compound; symmetry; method; result
orthorhombic Fe2Si2O7; Aea2, orthorhombic; r²SCAN+U; "energy lowering from the most stable collinear to a spiral spin structure 7.5 meV per magnetic atom; canting angle from collinear alignment of the spin spiral's closest spins that rotate relative to each other 85 deg"
rhombohedral Ho3CrO6; R-3, rhombohedral; r²SCAN+U; "energy lowering from the most stable collinear to a spiral spin structure 0.0 meV per magnetic atom; canting angle from collinear alignment of the spin spiral's closest spins that rotate relative to each other 0.00 deg; spin-spiral rotation angle per unit length 0 ° per nm"